- Sn5P3F2 (space group R-3m), element: Sn: r²SCAN average screening-induced shift of the tin 3d5/2 level 0.48 eV
- Ni$_{2}$SnF$_{6}$ (space group #162): r2SCAN+rVV10 cell volume per atom 13.5 Å³ per atom